{"formula": "orthorhombic Pd3AlPb2Cl2", "sg": "#44", "xc": "rev-vdW-DF2", "volume of the conventional unit cell [Å³]": 362.5, "number of atoms in the cell": 16, "volume per atom [Å³]": 22.65}
{"formula": "tetragonal BaCaH2N2", "sg": "#109", "xc": "DFT (PBEsol)", "unit cell volume [Å³]": 342.5, "number of atoms in the cell": 24}